Simulation summary

AlCo$_{4}$Y in Cccm, no. 66
functional: r²SCAN
volume of the unit cell: 348.7 Å³
number of formula units Z: 4

Bi$_{2}$MgBa$_{2}$ in Cmc2$_{1}$, no. 36
functional: GGA-PBEsol
volume of the unit cell (Z = 4): 779.0 Å³

Ag in Fm-3m
functional: GGA-PBE
volume of the unit cell (4 atoms): 71.30 Å³

La$_{2}$AsS in P4/mmm, no. 123
functional: r²SCAN
volume of the unit cell (4 atoms): 110.5 Å³

ordered Mg$_{0.375}$Zn$_{0.625}$O in Pm, no. 6
functional: MACE-MPA-0 (machine-learned potential)
volume of the unit cell: 196.9 Å³
number of atoms in the cell: 16

CuPd$_{2}$ in P6$_{3}$/mmc, no. 194
functional: r²SCAN
volume of the unit cell (6 atoms): 83.94 Å³
volume per atom: 13.99 Å³

(NH$_{4}$)$_{2}$PO$_{3}$F·H$_{2}$O in P2$_{1}$/c, no. 14
functional: r2SCAN+rVV10
volume of the unit cell (72 atoms): 631.4 Å³

AgLi$_{2}$Ge in F$\bar{4}$3m, no. 216
functional: GGA-PBEsol
volume of the unit cell (16 atoms): 236.2 Å³

Sc$_{2}$O$_{2}$Te in I4/mmm, no. 139
functional: r2SCAN+rVV10
volume of the unit cell: 160.5 Å³
number of atoms in the cell: 10
volume per atom: 16.05 Å³

AlTl$_{2}$MgCa in F222, no. 22
functional: SevenNet-l3i5 (machine-learned potential)
remark: doubtful: it relaxed to a cell whose proportions differ from the given one's by over 8%
volume of the unit cell: 526.6 Å³
number of atoms in the cell: 20

ordered Sn$_{0.5}$Ge$_{0.5}$Pb$_{2}$ in P3m1, no. 156
functional: MACE-MPA-0 (machine-learned potential)
volume of the unit cell (6 atoms): 226.5 Å³
volume per atom: 37.75 Å³

AlMoZr in Amm2, no. 38
functional: r²SCAN
volume of the unit cell (24 atoms): 428.9 Å³
volume per atom: 17.87 Å³

MgLa$_{2}$ in I4/mmm, no. 139
functional: GGA-PBE
volume of the unit cell (6 atoms): 200.7 Å³
volume per atom: 33.45 Å³

Ni2In-type SrF2 in P63/mmc
functional: r²SCAN
volume of the unit cell (Z = 2): 83.88 Å³
volume per atom: 13.98 Å³

HfZr$_{2}$N$_{3}$ in Immm, no. 71
functional: GGA-PBEsol
volume of the unit cell (12 atoms): 139.8 Å³

SnIn$_{2}$MgAs$_{4}$ in I$\bar{4}$2m, no. 121
functional: SCAN+rVV10
volume of the unit cell (16 atoms): 443.4 Å³

Rh6AgGa5 in Cmmm
functional: r²SCAN
volume of the unit cell (24 atoms): 332.2 Å³

AuPt$_{5}$ in P4/mmm, no. 123
functional: EAM (force field)
volume of the unit cell (Z = 1): 92.63 Å³
volume per atom: 15.44 Å³

Be$_{4}$CuCoFe$_{2}$ in P4/mmm, no. 123
functional: r²SCAN
volume of the unit cell: 74.32 Å³
number of atoms in the cell: 8

VAlTe$_{2}$O$_{8}$ in P2$_{1}$/c, no. 14
functional: revTPSS
volume of the unit cell (48 atoms): 624.5 Å³

MgPtCu4 in F-43m
functional: TPSS
volume of the unit cell: 315.4 Å³
number of formula units Z: 4

ScAlRh2 in Fm-3m
functional: r²SCAN
volume of the unit cell: 236.4 Å³
number of formula units Z: 4

TiCd in P4/nmm
functional: r²SCAN
volume of the unit cell: 75.05 Å³
number of atoms in the cell: 4
volume per atom: 18.76 Å³

FeB-type CuLa
functional: r²SCAN
volume of the unit cell: 197.0 Å³
number of formula units Z: 4